First-principles data

Compound  Symmetry  Functional  Result
tetragonal Cu2MoPd9  No. 123  r²SCAN  molybdenum 4d occupation number per atom 5.0; mean energy of the filled molybdenum 4d states measured from the Fermi level -3.17 eV; palladium 4d occupation number per atom 9.3; mean energy of the filled palladium 4d states measured from the Fermi level -2.90 eV; copper 3d occupation number per atom 9.8; mean energy of the filled copper 3d states measured from the Fermi level -2.03 eV
RbMnAs2O7  P-1  r2SCAN+U  rubidium 4p occupation number per atom 6.0; barycentre of the filled part of the Rb 4p band referenced to the valence band edge E_v -8.95 eV; manganese 3d occupation number per atom 4.8; barycentre of the filled part of the Mn 3d band referenced to the valence band edge E_v -3.38 eV; arsenic 4s occupation number per atom 0.5; barycentre of the filled part of the As 4s band referenced to the valence band edge E_v -9.32 eV
fergusonite LuNbO4  -  r²SCAN  oxygen 2p occupation number per atom 4.9; barycentre of the filled part of the O 2p band referenced to the valence band edge E_v -2.27 eV
V2RhGa  I4/mmm  r²SCAN  gallium 4p occupation number per atom 2.5; mean energy of the filled gallium 4p states measured from the Fermi level -3.47 eV
monoclinic C12H7CuN6O2  No. 4  r2SCAN+rVV10  nitrogen 2p occupation number per atom 3.7; barycentre of the filled part of the N 2p band referenced to the valence band edge E_v -5.05 eV; hydrogen 1s occupation number per atom 0.6; barycentre of the filled part of the H 1s band referenced to the valence band edge E_v -6.62 eV
quaternary Heusler CoFeSiV  -  r²SCAN  vanadium 3d occupation number per atom 4.0; mean energy of the filled vanadium 3d states measured from the Fermi level -2.81 eV; iron 3d occupation number per atom 7.0; mean energy of the filled iron 3d states measured from the Fermi level -2.13 eV; cobalt 3d occupation number per atom 7.9; mean energy of the filled cobalt 3d states measured from the Fermi level -2.59 eV
triclinic C12H14FeN4O6  No. 2  r2SCAN+rVV10  iron 3d occupation number per atom 6.1; barycentre of the filled part of the Fe 3d band referenced to the valence band edge E_v -3.38 eV; carbon 2p occupation number per atom 2.4; barycentre of the filled part of the C 2p band referenced to the valence band edge E_v -6.72 eV; oxygen 2p occupation number per atom 4.8; barycentre of the filled part of the O 2p band referenced to the valence band edge E_v -5.49 eV
tetragonal As5Nb4Rh5  No. 82  r²SCAN  arsenic 4p occupation number per atom 3.6; barycentre of the filled part of the As 4p band referenced to the valence band edge E_v -3.34 eV
C8H7BrO2Ru  P-1  r2SCAN+rVV10  ruthenium 4d occupation number per atom 6.8; barycentre of the filled part of the Ru 4d band referenced to the valence band edge E_v -2.65 eV; hydrogen 1s occupation number per atom 0.6; barycentre of the filled part of the H 1s band referenced to the valence band edge E_v -5.83 eV; carbon 2p occupation number per atom 2.7; barycentre of the filled part of the C 2p band referenced to the valence band edge E_v -5.26 eV
HfZrIn  I4mm  r²SCAN  indium 5p occupation number per atom 2.4; mean energy of the filled indium 5p states measured from the Fermi level -2.59 eV
orthorhombic CoIr  No. 51  r²SCAN  cobalt 3d occupation number per atom 7.6; mean energy of the filled cobalt 3d states measured from the Fermi level -2.87 eV; iridium 5d occupation number per atom 8.0; mean energy of the filled iridium 5d states measured from the Fermi level -3.67 eV
orthorhombic AsLa2Ni8  No. 38  r²SCAN  arsenic 4s occupation number per atom 1.6; mean energy of the filled arsenic 4s states measured from the Fermi level -12.24 eV; arsenic 4p occupation number per atom 3.8; mean energy of the filled arsenic 4p states measured from the Fermi level -4.55 eV
tetragonal AuCa5Pt2  No. 140  r²SCAN  platinum 5d occupation number per atom 9.5; mean energy of the filled platinum 5d states measured from the Fermi level -3.08 eV; gold 5d occupation number per atom 9.9; mean energy of the filled gold 5d states measured from the Fermi level -4.52 eV
orthorhombic ReSiTa  No. 46  r²SCAN  tantalum 5d occupation number per atom 4.1; mean energy of the filled tantalum 5d states measured from the Fermi level -3.46 eV; rhenium 5d occupation number per atom 6.2; mean energy of the filled rhenium 5d states measured from the Fermi level -3.28 eV; silicon 3p occupation number per atom 2.9; mean energy of the filled silicon 3p states measured from the Fermi level -4.79 eV
Mg4PdGa2  Cmmm  r²SCAN  palladium 4d occupation number per atom 9.5; mean energy of the filled palladium 4d states measured from the Fermi level -3.65 eV; gallium 4s occupation number per atom 1.6; mean energy of the filled gallium 4s states measured from the Fermi level -6.56 eV; gallium 4p occupation number per atom 3.3; mean energy of the filled gallium 4p states measured from the Fermi level -2.80 eV
tetragonal Br5Cl2Mn2Rb3  No. 139  r2SCAN+U+rVV10  rubidium 4p occupation number per atom 6.0; barycentre of the filled part of the Rb 4p band referenced to the valence band edge E_v -9.44 eV; manganese 3d occupation number per atom 5.2; barycentre of the filled part of the Mn 3d band referenced to the valence band edge E_v -2.87 eV; bromine 4p occupation number per atom 5.7; barycentre of the filled part of the Br 4p band referenced to the valence band edge E_v -1.55 eV
monoclinic C6F4N3S2  No. 15  r2SCAN+rVV10  carbon 2p occupation number per atom 2.0; barycentre of the filled part of the C 2p band referenced to the valence band edge E_v -7.04 eV; nitrogen 2p occupation number per atom 3.3; barycentre of the filled part of the N 2p band referenced to the valence band edge E_v -4.69 eV; sulfur 3p occupation number per atom 3.5; barycentre of the filled part of the S 3p band referenced to the valence band edge E_v -4.72 eV
orthorhombic F7H4NSnZr  No. 53  r²SCAN  tin 5s occupation number per atom 1.7; barycentre of the filled part of the Sn 5s band referenced to the valence band edge E_v -3.09 eV; tin 5p occupation number per atom 0.9; barycentre of the filled part of the Sn 5p band referenced to the valence band edge E_v -3.52 eV; fluorine 2p occupation number per atom 5.6; barycentre of the filled part of the F 2p band referenced to the valence band edge E_v -4.06 eV
tetragonal Al4LaPt2Si  No. 129  r²SCAN  aluminum 3p occupation number per atom 2.1; mean energy of the filled aluminum 3p states measured from the Fermi level -3.77 eV; silicon 3p occupation number per atom 3.0; mean energy of the filled silicon 3p states measured from the Fermi level -3.05 eV
Ag4Te2S  C2/m  r²SCAN  silver 4d occupation number per atom 9.8; mean energy of the filled silver 4d states measured from the Fermi level -4.44 eV; tellurium 5s occupation number per atom 1.9; mean energy of the filled tellurium 5s states measured from the Fermi level -11.83 eV; tellurium 5p occupation number per atom 4.4; mean energy of the filled tellurium 5p states measured from the Fermi level -3.39 eV
monoclinic Ba5Hg2O2Sb4  No. 12  r2SCAN+rVV10  antimony 5p occupation number per atom 4.3; mean energy of the filled antimony 5p states measured from the Fermi level -1.93 eV; oxygen 2p occupation number per atom 5.3; mean energy of the filled oxygen 2p states measured from the Fermi level -2.36 eV
triclinic As26Ga27N  No. 1  r²SCAN  arsenic 4p occupation number per atom 3.6; barycentre of the filled part of the As 4p band referenced to the valence band edge E_v -3.01 eV; nitrogen 2p occupation number per atom 4.1; barycentre of the filled part of the N 2p band referenced to the valence band edge E_v -4.40 eV
tetragonal AuCl3Fr  No. 139  r2SCAN+rVV10  gold 5d occupation number per atom 9.3; barycentre of the filled part of the Au 5d band referenced to the valence band edge E_v -3.28 eV; chlorine 3p occupation number per atom 5.5; barycentre of the filled part of the Cl 3p band referenced to the valence band edge E_v -2.72 eV
orthorhombic BrCuSe3  No. 53  r²SCAN  copper 3d occupation number per atom 9.8; barycentre of the filled part of the Cu 3d band referenced to the valence band edge E_v -1.43 eV; selenium 4p occupation number per atom 4.0; barycentre of the filled part of the Se 4p band referenced to the valence band edge E_v -3.65 eV; bromine 4p occupation number per atom 5.6; barycentre of the filled part of the Br 4p band referenced to the valence band edge E_v -2.70 eV